First-principles data

Formula; Space group; System; Functional; Atomic volume [Å³ per atom]
TiNbO4; No. 119; -2% [001] uniaxial strain; PBEsol; 12.0